According to DFT-r2SCAN, Fr5CuO2Po in P4/mmm has a unit cell volume (9 atoms) of 367.8 Å³ and a volume per atom of 40.86 Å³.
According to r2SCAN+U, calcite-type chromium(III) borate has a volume of the unit cell (hexagonal axes, Z = 6) of 260.4 Å³.
According to r2SCAN+SOC, PtAsTe in Pmn21 has a unit-cell volume of 134.1 Å³, a number of formula units Z of 2 and a volume per atom of 22.34 Å³.
According to PBEsol+D3, SrGaSiH in P3m1 has a unit cell volume (Z = 1) of 71.48 Å³ and a volume per atom of 17.87 Å³.
According to DFT-r2SCAN, ZrNb2Co in P21/m has a conventional cell volume of 139.8 Å³ and a number of atoms in the cell of 8.
At the r2SCAN+rVV10 level, RbPrIn2Br6 in R3 shows a unit-cell volume (hexagonal axes, Z = 3) of 1137 Å³.
At the PET-MAD-S 1.6 (machine-learned potential) level, ZnTlGe in P63mc shows a unit cell volume of 152.4 Å³ and a number of formula units Z of 2.
At the r2SCAN+rVV10 level, beta-LiAsSe2 shows a unit-cell volume of 351.0 Å³ and a number of atoms in the cell of 16.
According to Stillinger-Weber (force field), CdHg6SeTe4S2 in Cm has a conventional cell volume of 844.0 Å³ and a number of formula units Z of 2.
At the DFT-r2SCAN level, potassium tetrafluoroindate in I-4m2 shows a unit cell volume of 198.7 Å³ and a number of formula units Z of 2.
According to SevenNet-l3i5 (machine-learned potential), V2CrW in Imm2 has a unit cell volume of 108.6 Å³ and a number of atoms in the cell of 8.
According to r2SCAN+rVV10, CuV2Te4 in Pm has a conventional cell volume (7 atoms) of 172.3 Å³ and a volume per atom of 24.61 Å³.